Within derived from HSE06 under pressure (with r2SCAN's cells and pressures), CaCuAs (space group P63/mmc) is found to have a drop in the HSE06 lowest direct gap relative to the band gap on expanding the volume by 1% of 52 meV.